DFT results

chalcopyrite ZnSiAs₂, temperature: 150 by r²SCAN -> largest eigenvalue of κ_lat (r2SCAN, phonon BTE, T = 150 K) 52.06 W/(m·K), mean κ_lat at 150 K with no phonon–isotope scattering (r2SCAN phonon BTE) 55.73 W/(m·K), four-phonon contribution to the total scattering rate of heat-carrying phonons at 150 K (BTE, r2SCAN) 4.2 %, phonon mean free path at 50% cumulative lattice thermal conductivity at 150 K (BTE, r2SCAN) 661.2 nm, κL along a at 150 K (BTE, r2SCAN) 52.06 W/(m·K), lattice contribution to the thermal conductivity along b at 150 K (Boltzmann transport, r2SCAN meta-GGA) 52.06 W/(m·K)